* RuCoMn3Ge3 (space group P6322): MACE-MPA-0 (machine-learned potential) cell volume V 219.5 Å³, number of formula units Z 2
* SrMgAg (space group Pnma): r2SCAN unit-cell volume 334.1 Å³, number of atoms in the cell 12, volume per atom 27.84 Å³
* LaRuF$_{7}$ (space group P2$_{1}$/c): r²SCAN+rVV10 unit cell volume 476.6 Å³, number of formula units Z 4
* CuZnO2 (space group P3m1): SevenNet-l3i5 (machine-learned potential) volume of the unit cell 48.29 Å³, number of formula units Z 1
* ordered NaIn$_{0.5}$Ga$_{0.5}$Se$_{2}$ (space group Amm2): HSE06 unit cell volume 459.3 Å³, number of atoms in the cell 16, volume per atom 28.71 Å³
* Sc$_{4}$AgS$_{2}$ (space group Cmcm): r2SCAN volume of the unit cell 557.2 Å³, number of formula units Z 4
* Ni$_{2}$Zn$_{2}$Ge (space group P-3m1): PET-OMat-S (machine-learned potential) cell volume 69.67 Å³, number of atoms in the cell 5
* CaSn$_{3}$Se$_{4}$ (space group Pm-3m): HSE06 cell volume V (Z = 1) 215.8 Å³
* ordered GeS$_{0.5}$Se$_{0.25}$Te$_{0.25}$ (space group C2/m): MACE-MPA-0 (machine-learned potential) cell volume 359.2 Å³, number of atoms in the cell 16
* NaLiAl (space group Imma): r2SCAN conventional cell volume 263.9 Å³, number of atoms in the cell 12
* CoP$_{3}$ (cobalt triphosphide) (space group Im-3): r²SCAN, at 300 K with vibrations conventional cell volume 458.6 Å³, number of formula units Z 8, volume per atom 14.33 Å³
* Ba$_{5}$In$_{4}$Te$_{4}$Se$_{7}$ (space group Imm2): r²SCAN+rVV10 volume of the unit cell (40 atoms) 1360 Å³, volume per atom 33.99 Å³
* Zr$_{2}$Ta$_{2}$MoC$_{5}$ (space group Imm2): r2SCAN unit cell volume (Z = 2) 232.7 Å³
* Ac$_{4}$Pd$_{5}$Bi (space group R-3m): PBE unit-cell volume (hexagonal axes, Z = 3) 799.5 Å³
* MnCu14Al (space group P4/mmm): r2SCAN unit cell volume (16 atoms) 189.3 Å³
* LaNiCu$_{2}$ (space group R3m): vdW-DF-cx cell volume V (hexagonal axes) 208.9 Å³, number of formula units Z 3
* B$_{2}$NP (space group R3m): SevenNet-0 (machine-learned potential) unit-cell volume (hexagonal axes) 104.8 Å³, number of formula units Z 3, volume per atom 8.736 Å³
* GaBiSe$_{2}$ (space group C2/c): PBEsol volume of the unit cell 404.1 Å³, number of atoms in the cell 16, volume per atom 25.26 Å³
* K2HF (space group P4/mmm): PBEsol+D3 unit cell volume (4 atoms) 78.17 Å³, volume per atom 19.54 Å³
* Bi$_{2}$O$_{2}$Se (bismuth oxyselenide) (space group I4/mmm): r²SCAN+D4 volume of the unit cell (10 atoms) 183.8 Å³
* HfZrC$_{2}$ (space group P4/mmm): rev-vdW-DF2 conventional cell volume 50.98 Å³, number of formula units Z 1
* KSiB$_{5}$ (space group P4mm): r²SCAN+rVV10 unit cell volume 87.01 Å³, number of formula units Z 1
* ordered PbS$_{0.5}$Se$_{0.5}$ (space group P4/nmm): LDA unit cell volume 209.0 Å³, number of atoms in the cell 8, volume per atom 26.13 Å³
* Gd2C3 (space group I-43d): r2SCAN unit-cell volume (Z = 8) 580.8 Å³
* K3Pr(PO4)2 (space group P21/m): r2SCAN unit-cell volume 404.6 Å³, number of atoms in the cell 28
* LaYSbBi (space group Cm): HSE06 unit cell volume (8 atoms) 264.1 Å³
* NaMnBr4 (space group Fdd2): r²SCAN+U volume of the unit cell 1401 Å³, number of formula units Z 8
* CuAlO$_{2}$ (copper(I) aluminate) (space group Cmcm): PBEsol unit cell volume 158.8 Å³, number of formula units Z 4
* ScPdGa (space group Pnma): MACE-MPA-0 (machine-learned potential) conventional cell volume 211.7 Å³, number of formula units Z 4
* rock-salt NaF (space group Fm-3m): BLYP cell volume V (Z = 4) 106.1 Å³, volume per atom 13.27 Å³
* CaZn$_{2}$Sb$_{2}$ (space group P-3m1): LDA conventional cell volume 120.1 Å³, number of atoms in the cell 5
* orthorhombic lanthanum dititanate (space group Cmc2$_{1}$): PBEsol volume of the conventional unit cell (Z = 4) 548.1 Å³, volume per atom 12.46 Å³